Simulation summary

## GeHfS2Te2 (P-3m1, trigonal)
vdW-DF-C09 results
cell volume V: 139.5 Å³
number of atoms in the cell: 6
volume per atom: 23.24 Å³

## LaAu6Ga4 (P-6m2, hexagonal)
r²SCAN results
cell volume V: 205.6 Å³
number of atoms in the cell: 11

## Sr2ZnWO6 (Fm-3m)
GGA-PBE results
cell volume V: 520.1 Å³
number of atoms in the cell: 40

## Y2Cu3Al5 (P4mm, tetragonal)
r²SCAN results
cell volume V (10 atoms): 175.6 Å³
volume per atom: 17.56 Å³

## Pa8Ni6In (R-3, rhombohedral)
r²SCAN results
cell volume V (hexagonal axes): 880.2 Å³
number of atoms in the cell: 45

## BaSr2MgTe4 (Imma)
SevenNet-l3i5 (machine-learned potential) results
cell volume V: 1188 Å³
number of formula units Z: 4

## ClO3F (R3m, rhombohedral)
r²SCAN+rVV10 results
cell volume V (hexagonal axes, 15 atoms): 234.9 Å³

## TiVRe2 (Fm-3m, cubic)
r²SCAN results
cell volume V: 229.1 Å³
number of formula units Z: 4

## CrB-type HfNi
r²SCAN results
cell volume V: 127.8 Å³
number of atoms in the cell: 8
volume per atom: 15.98 Å³

## TiGeSb (Pnma, orthorhombic)
r²SCAN results
cell volume V: 227.8 Å³
number of formula units Z: 4

## ZrGeSi2O8 (C2, monoclinic)
GGA-PBE results
cell volume V: 430.3 Å³
number of atoms in the cell: 24

## Zr6Se3S (Amm2, orthorhombic)
PET-MAD-S 1.6 (machine-learned potential) results
cell volume V: 433.9 Å³
number of formula units Z: 2